Q: What does r2SCAN with HSE06 band edges give for a N(S) center in tetragonal CuAlGeS4 (I-4)?
A: The emission width at 300 K (electron capture at charge 0) is 0.30 eV.

Task: estimate the r2SCAN with HSE06 band edges result for a Co(Cu) center in tetragonal Cu2InAlSe4 (I-42m) (remark: further charges may be stable).
Answer: emission width at 300 K (hole capture at charge 0) 0.22 eV

Q: What does DD-RSH-CAM give for a F(C) center in 3C-SiC (remark: further charges may be stable)?
A: The emission width at 300 K (electron capture at charge +3) is 0.29 eV.

Task: estimate the r2SCAN with HSE06 band edges result for a Si(N) center in tetragonal Li8N2Te (I41md) (remark: further charges may be stable).
Answer: emission width at 300 K (hole capture at charge -1) 0.48 eV

Q: What does r2SCAN with HSE06 band edges give for N on O's site in Sr2InNbO6 (P21/c) (site 4e at 0.19 0.21 0.46) (remark: further charges may be stable)?
A: The emission width at 300 K (electron capture at charge 0) is 0.70 eV.

Task: estimate the r2SCAN with HSE06 band edges result for a N(S) center in cubic Cd3BeS4 (P-43m) (remark: further charges may be stable).
Answer: emission width at 300 K (electron capture at charge 0) 0.32 eV

Q: What does HSE give for a Nb(Al) center in alpha-Al2O3 (R-3c)?
A: The emission width at 300 K (hole capture at charge 0) is 0.78 eV.

Q: What does DD-RSH-CAM give for Co on Zn's site in ZnInGaO4 (R3m) (remark: further charges may be stable)?
A: The emission width at 300 K (hole capture at charge 0) is 0.73 eV.

Task: estimate the r2SCAN+rVV10 with HSE06 band edges result for a Sn(As) center in monoclinic K2AgAs3Se6 (P21/c) (crystallographic site 4e, x/a = 0.39, y/b = 0.17, z/c = 0.51).
Answer: emission width at 300 K (electron capture at charge 0) 0.28 eV

Task: estimate the r2SCAN with HSE06 band edges result for Yb on Na's site in Na4GeO4 (P-1) (site 2i at 0.26 0.24 0.01) (remark: further charges may be stable).
Answer: emission width at 300 K (electron capture at charge +2) 0.62 eV

Q: What does HSE give for N vacancy in Si2ON2 (Cmc21) (remark: further charges may be stable)?
A: The emission width at 300 K (hole capture at charge -1) is 0.81 eV.

Q: What does DD-RSH-CAM give for an As(Al) center in luzonite-type Ga3AlAs4?
A: The emission width at 300 K (hole capture at charge 0) is 0.21 eV.

Q: What does DD-RSH-CAM give for a S(O) center in rutile GeO2 (P42/mnm)?
A: The emission width at 300 K (electron capture at charge +1) is 0.66 eV.

Q: What does r2SCAN+rVV10 with HSE06 band edges give for a S(i) center in beta-GeS2 (P21/c)?
A: The emission width at 300 K (electron capture at charge +1) is 0.39 eV.

Q: What does r2SCAN with HSE06 band edges give for a V(Mg) center in trigonal Mg4Sb2O9 (P-3c1) (Wyckoff position 4d (1/3, 2/3, 0.31))?
A: The emission width at 300 K (electron capture at charge -1) is 0.70 eV.

Q: What does r2SCAN with HSE06 band edges give for F on O's site in zircon-type YAsO4 (I41/amd) (remark: further charges may be stable)?
A: The emission width at 300 K (hole capture at charge -1) is 0.73 eV.

Task: estimate the r2SCAN with HSE06 band edges result for a V(In) center in orthorhombic InAlN2 (Pmc21).
Answer: emission width at 300 K (hole capture at charge -1) 0.37 eV

Task: estimate the r2SCAN with HSE06 band edges result for a V(Sm) center in orthorhombic RbSmMo2O8 (Pbcn) (remark: further charges may be stable).
Answer: emission width at 300 K (electron capture at charge -2) 0.76 eV

Q: What does r2SCAN with HSE06 band edges give for Al on Hf's site in Hf7ZrO16 (P1) (site 1a at 0.53 0.03 0.56)?
A: The emission width at 300 K (electron capture at charge 0) is 0.69 eV.

Q: What does r2SCAN+rVV10 with HSE06 band edges give for a Li(Zn) center in tetragonal Mg2CdZnSe4 (I-42m)?
A: The emission width at 300 K (electron capture at charge 0) is 0.43 eV.

Task: estimate the r2SCAN with HSE06 band edges result for a Se(S) center in tetragonal SrS2 (I4/mcm).
Answer: emission width at 300 K (hole capture at charge -1) 0.58 eV

Task: estimate the r2SCAN with HSE06 band edges result for a N(O) center in quartz-type BAsO4 (P3121) (Wyckoff position 6c at (0.13, 0.72, 0.29)).
Answer: emission width at 300 K (hole capture at charge -1) 0.78 eV

Task: estimate the r2SCAN with HSE06 band edges result for a Ni(Ti) center in tetragonal perovskite BaTiO3 (remark: further charges may be stable; By its imaginary polar vibration the perfect crystal would distort at 0 K, and these numbers are for the undistorted form).
Answer: emission width at 300 K (electron capture at charge 0) 0.70 eV

Task: estimate the HSE result for Sr on Ga's site in Sr3Ga4O9 (P-1) (site 2i at 0.25 0.75 0.44).
Answer: emission width at 300 K (electron capture at charge 0) 0.69 eV

Task: estimate the r2SCAN with HSE06 band edges result for a C(O) center in tetragonal BaMo4O8(PO4)2 (I-42m) (lattice site 8i, frac. coords [0.13, 0.13, 0.59]) (remark: further charges may be stable).
Answer: emission width at 300 K (hole capture at charge -1) 0.65 eV

Q: What does r2SCAN with HSE06 band edges give for interstitial Si in parawollastonite (CaSiO3) (P21/c)?
A: The emission width at 300 K (electron capture at charge +4) is 0.80 eV.

Q: What does r2SCAN with HSE06 band edges give for an Al(i) center in grossite (CaAl4O7) (remark: further charges may be stable)?
A: The emission width at 300 K (hole capture at charge +1) is 0.85 eV.

Q: What does r2SCAN with HSE06 band edges give for F on O's site in corundum-type Mg4Ta2O9 (P-3c1) (site 6f at 0.29 0 0.25)?
A: The emission width at 300 K (hole capture at charge 0) is 0.76 eV.

Q: What does r2SCAN with HSE06 band edges give for Ba vacancy in BaAlNbO5 (C2/c)?
A: The emission width at 300 K (electron capture at charge -1) is 0.70 eV.

Task: estimate the r2SCAN with HSE06 band edges result for an O(i) center in scheelite-type ScVO4.
Answer: emission width at 300 K (hole capture at charge -2) 0.63 eV

Task: estimate the r2SCAN with HSE06 band edges result for a Mn(Zn) center in tetragonal Zn2GaPN4 (I-4) (2a site at (0, 0, 0)).
Answer: emission width at 300 K (electron capture at charge +1) 0.52 eV

Q: What does r2SCAN with HSE06 band edges give for Y vacancy in Y3ScO6 (R-3)?
A: The emission width at 300 K (electron capture at charge -2) is 0.68 eV.